Se$_{2}$TeY$_{3}$ [P$\bar{3}$m1] by r2SCAN+rVV10 → wavelength (dip in reflectance) 430 nm, reflectance (dip in reflectance) 9 %
AuMg$_{2}$Rh [P4/mmm] by DFT-r2SCAN → wavelength (dip in reflectance) 450 nm, reflectance (dip in reflectance) 50 %
Ag$_{6}$Al$_{6}$Sc [Immm] by DFT-r2SCAN → wavelength (dip in reflectance) 520 nm, reflectance (dip in reflectance) 61 %
Y4ZrRh5 [P4/mmm] by DFT-r2SCAN → wavelength (dip in reflectance) 460 nm, reflectance (dip in reflectance) 33 %
GaHfRhSc [P4mm] by DFT-r2SCAN → wavelength (dip in reflectance) 390 nm, reflectance (dip in reflectance) 44 %
S$_{4}$Sr$_{3}$Y [Cmmm] by r2SCAN+rVV10 → wavelength (dip in reflectance) 690 nm, reflectance (dip in reflectance) 2 %
Al$_{7}$Y$_{3}$Zn$_{2}$ [R$\bar{3}$m] by DFT-r2SCAN → wavelength (dip in reflectance) 400 nm, reflectance (dip in reflectance) 59 %
Al$_{3}$Au$_{2}$PdZr$_{3}$ [P$\bar{6}$2m] by DFT-r2SCAN → wavelength (dip in reflectance) 550 nm, reflectance (dip in reflectance) 50 %
Au$_{4}$Ba$_{5}$Pd [P4/mmm] by DFT-r2SCAN → wavelength (dip in reflectance) 400 nm, reflectance (dip in reflectance) 22 %
La$_{3}$Ni$_{2}$P$_{4}$Ru$_{2}$ [P$\bar{3}$m1] by DFT-r2SCAN → wavelength (dip in reflectance) 690 nm, reflectance (dip in reflectance) 39 %
AsAuSc$_{2}$ [Cmcm] by DFT-r2SCAN → wavelength (dip in reflectance) 710 nm, reflectance (dip in reflectance) 42 %
SrZn$_{3}$ [Cmcm] by DFT-r2SCAN → wavelength (dip in reflectance) 510 nm, reflectance (dip in reflectance) 52 %
AsNiOSi [P4/nmm] by DFT-r2SCAN → wavelength (dip in reflectance) 420 nm, reflectance (dip in reflectance) 43 %
Ag$_{3}$IrSc$_{4}$ [R$\bar{3}$m] by DFT-r2SCAN → wavelength (dip in reflectance) 450 nm, reflectance (dip in reflectance) 32 %
La$_{2}$Rh$_{4}$Si$_{3}$Zn [P$\bar{4}$m2] by DFT-r2SCAN → wavelength (dip in reflectance) 470 nm, reflectance (dip in reflectance) 44 %
Hg$_{4}$K$_{3}$ [Immm] by DFT-r2SCAN → wavelength (dip in reflectance) 510 nm, reflectance (dip in reflectance) 18 %
AgGeMgPd [F$\bar{4}$3m] by DFT-r2SCAN → wavelength (dip in reflectance) 710 nm, reflectance (dip in reflectance) 35 %
Al$_{9}$GaMg$_{2}$ [P4/mmm] by DFT-r2SCAN → wavelength (dip in reflectance) 720 nm, reflectance (dip in reflectance) 80 %
YTi2Pt2 [I4/mmm] by DFT-r2SCAN → wavelength (dip in reflectance) 700 nm, reflectance (dip in reflectance) 47 %
B$_{4}$Ir$_{3}$Y [P6$_{3}$/m] by DFT-r2SCAN → wavelength (dip in reflectance) 400 nm, reflectance (dip in reflectance) 45 %
Ni$_{4}$RuTi$_{5}$ [P4/mmm] by DFT-r2SCAN → wavelength (dip in reflectance) 630 nm, reflectance (dip in reflectance) 37 %
InMnPt$_{6}$ [P4/mmm] by DFT-r2SCAN → wavelength (dip in reflectance) 640 nm, reflectance (dip in reflectance) 59 %
LaEu2SnN [P4/mmm] by r2SCAN+rVV10 → wavelength (dip in reflectance) 530 nm, reflectance (dip in reflectance) 38 %
LaN$_{2}$Ta [R$\bar{3}$m] by DFT-r2SCAN → wavelength (dip in reflectance) 400 nm, reflectance (dip in reflectance) 21 %